Calculated properties

Q: What does r2SCAN give for strontium nickel carbide (Sr5Ni6C4) [C2/m]?
A: The calculated band gap is 0.0 eV.

Q: What does HSE06 give for a (10-10) film of Y3RhGa3Sn2 (about 12 Å thick (on the ordered crystal's own axes))?
A: The calculated band gap is 0.0 eV.

Q: What does r2SCAN give for Sc2TeSe [R-3m]?
A: The calculated band gap is 0.0 eV.

Task: estimate the r2SCAN result for HfTi2SiO8 [Imm2] (using the HfTi2GeO8 cell parameters).
Answer: calculated band gap 2.1 eV